formula, symmetry, functional, remark, result
CsRbRuCl4Br2, I-4m2, PBEsol+SOC, another spin order may be lower, total spin moment 2.0 μB per formula unit
Co2Ni3Pt5Cu6, P1, HSE06 hybrid DFT, another spin order may be lower, total magnetic moment 8.40 μB per formula unit
LiBeAlN2, P21/c, r2SCAN meta-GGA, -, net moment per formula unit 0.00 μB
CuGaSnSe4, I-4, r²SCAN+rVV10, -, net magnetic moment 0.00 μB/formula unit
MnCo4Pd, P3m1, r2SCAN meta-GGA, another spin order may be lower, magnetic moment 11.02 μB per formula unit
LaOsSbO, P4/nmm, r2SCAN meta-GGA, -, total spin moment per formula unit 0.00 μB
Y3Co2Zn, P4/mmm, GGA-PBEsol, another spin order may be lower, magnetic moment 0.62 μB/formula unit
MnZn2InN, P4/mmm, HSE06 hybrid DFT, another spin order may be lower, magnetic moment 3.70 μB per formula unit
K2CuF4, Cmce, r2SCAN meta-GGA, -, total magnetic moment per formula unit 1.00 μB
FeRh2S4, P-1, HISS, doubtful: the cell isn't fully relaxed, total spin moment 0.00 μB/formula unit
WRe2Al, Fm-3m, r2SCAN meta-GGA, -, magnetic moment 0.00 μB/formula unit
Co2TiGa, Fm-3m, RPBE, -, total magnetic moment 1.01 μB per formula unit